DFT results

With r2SCAN+rVV10, we obtain for melt-quenched amorphous titanium hafnium tantalum oxide (Hf/(Ti+Hf+Ta) = 0.26, Ta/(Ti+Hf+Ta) = 0.17) (remark: a learned potential made the glass) a vibrational entropy at 300 K of 2.21 k_B per atom and a zero-point energy of 72.7 meV/atom.
With r2SCAN+rVV10, we obtain for rhombohedral Y<sub>8</sub>As<sub>3</sub>PTe<sub>3</sub> [R-3m] an energy above hull of 66 meV/atom, a cohesive energy of 5.29 eV/atom, a states at Fermi level of 0.45 per eV per atom, an unenhanced Sommerfeld coefficient of 15.8 mJ/(mol K²), a density of 5.43 g/cm³ and a formation energy with spin-orbit coupling of -1.622 eV/atom.
Calculations on melt-quenched amorphous Te-As-Ge (32 at.% As and 24 at.% Ge, balance Te) with r2SCAN+rVV10 (remark: a learned potential made the glass) yield a vibrational entropy at 300 K of 5.26 k_B per atom and a zero-point energy of 23.3 meV/atom.
Calculations on Ni2AuGa [P4/mmm] with PBEsol+DMFT yield an electronic heat capacity coefficient γ of 3.712 mJ/(mol K²).
With r2SCAN, harmonic, at constant volume, we obtain for orthorhombic Zn<sub>2</sub>SrO<sub>3</sub> [Cmc2<sub>1</sub>] a harmonic heat capacity at 298 K by r2SCAN of 124.2 J/(mol K).
With PBEsol+DMFT, we obtain for hexagonal Co<sub>3</sub>HoB<sub>2</sub> [P6/mmm] (under uniaxial strain of +3% in the [11-20] direction) an electronic heat capacity coefficient γ of 9.252 mJ/(mol K²).
Calculations on tetragonal Al<sub>5</sub>CuPtCo [P4mm] with PBEsol+DMFT yield an electronic heat capacity coefficient γ of 15.056 mJ/(mol K²).
Calculations on Cu2AuZn [I-4m2] with DFT-r2SCAN yield an energy above hull of 0.0 meV/atom, a cohesive energy of 3.30 eV/atom, a states at Fermi level of 0.28 per eV per atom, an unenhanced Sommerfeld coefficient of 2.60 mJ/(mol K²), a density of 11.95 g/cm³ and a formation energy with spin-orbit coupling of -0.137 eV/atom.